DFT results

Au1 Br3 Lu2 O2 (P-1) was studied in r2SCAN meta-GGA, where its magnetic moment equals 0.00 μB/formula unit.

Within DFT (PBEsol), La2 Ni1 O6 Ti1 (P4/mmm) (remark: another spin order may be lower) is found to have a magnetic moment of 0.62 μB/formula unit.